We ran r2SCAN+rVV10 with HSE06 band edges on the chalcopyrite AgAlTe2 (101)/rhombohedral GeSb2Te4 (0001) heterojunction and found that its VBM of the film relative to the substrate is -0.51 eV.
When Pm-3m CsCl(110) on Fd-3m Si(100), fit 4 is calculated with r2SCAN+rVV10 with HSE06 band edges, the VBM of the film relative to the substrate is -3.76 eV and the CBM of the film relative to the substrate is 1.71 eV.
We ran r2SCAN+rVV10 with HSE06 band edges on the tetragonal NaMgAs (001)/HfO2 (001) (Pbca) heterojunction and found that its VBM of the film relative to the substrate is 4.77 eV and its CBM of the film relative to the substrate is 0.516 eV.
When the orthorhombic BaB2Se6 (001)/rhombohedral KErS2 (10-14) heterojunction is calculated with r2SCAN+rVV10 with HSE06 band edges (remark: 4f levels left out), the VBM of the film relative to the substrate is -0.31 eV and the CBM of the film relative to the substrate is -0.92 eV.
When the eulytite-type Bi4Ge3O12 (100)/orthorhombic GeAsSe (001) heterojunction is calculated with r2SCAN+rVV10 with HSE06 band edges, the VBM of the film relative to the substrate is -1.58 eV.
When Pa-3 RuTe2(100) on I-42d ZnSnSb2(100) is calculated with r2SCAN+rVV10 with HSE06 band edges, the VBM of the film relative to the substrate is -1.01 eV and the CBM of the film relative to the substrate is -0.67 eV.
When the cubic LiBr (110)/half-Heusler TmNiSb (110) heterojunction is calculated with r2SCAN+rVV10 with HSE06 band edges (remark: 4f levels left out), the VBM of the film relative to the substrate is -4.22 eV and the CBM of the film relative to the substrate is 1.53 eV.
When I4/mcm KN3(001) on P63/mmc MoTe2(0001), fit 2 is calculated with r2SCAN+rVV10 with HSE06 band edges, the VBM of the film relative to the substrate is -1.96 eV and the CBM of the film relative to the substrate is 2.35 eV.